Calculated properties

We ran DFT-LDA on HfCuGe (space group P63/mmc) and found that its cell volume (Z = 2) is 91.12 Å³.
When K2PO3F (space group Pnma) is calculated with PET-OMat-S (machine-learned potential), the cell volume (28 atoms) is 482.5 Å³.